Simulation summary

Calculations on Ca2MgRuO6 [P21/c] with r2SCAN yield a magnetization of 0.21 T and a Fermi-level spin polarization of 100 %. With r²SCAN+rVV10, we obtain for Im-3m Cr(110) on P63/mmc WSe2(0001) (remark: this method failed a lab check: work of separation) an ideal work of separation (W_sep) of 1.23 J/m2. Calculations on tetragonal Sc₂FeAg [No. 123] with PET-OMat-S (machine-learned potential) yield a cell volume per atom of 18 Å^3/atom. With r2SCAN, we obtain for tetragonal ScPt₃Ge [No. 99] a cell volume per atom of 18 Å^3/atom.